DFT results

K2BiSbO6 (R3) by PBE → cell volume V (hexagonal axes) 510.9 Å³, number of formula units Z 3, volume per atom 17.03 Å³
Ag₂CoO₂ (R-3m, #166) by PBE → cell volume (hexagonal axes, 15 atoms) 183.7 Å³
La2C2I (P3121) by PBEsol → unit cell volume (Z = 3) 343.1 Å³
CaPbMo₂O₈ (I-4, #82) by PBEsol → volume of the conventional unit cell 330.6 Å³, number of formula units Z 2
GaAlP2 (Pmn21) by PET-OMAD-S+D3(BJ) (machine-learned potential) → volume of the unit cell 158.1 Å³, number of formula units Z 2
BaSb2 (P6/mmm) by PET-MAD-S 1.6 (machine-learned potential) → unit cell volume (3 atoms) 110.1 Å³
CdZrS₃ (R-3c, #167) by LDA → cell volume (hexagonal axes) 643.2 Å³, number of atoms in the cell 30
W2RuPt (Pmmm) by OFR2 → volume of the unit cell 59.50 Å³, number of atoms in the cell 4
MnFePt₂Ni₄ (Pmmm, #47) by r²SCAN → unit cell volume 99.40 Å³, number of atoms in the cell 8
CeZr₁₅O₃₂ (P1, #1) by PBE0 → unit cell volume (Z = 1) 569.8 Å³
LiZrPd₂ (P6₃/mmc, #194) by PET-OMAD-S (machine-learned potential) → unit cell volume 129.8 Å³, number of formula units Z 2
europium(III) tungstate (Eu₂W₃O₁₂) (C2/c, #15) by PBE+D3 (remark: D3 may have made this false) → cell volume 973.1 Å³, number of atoms in the cell 68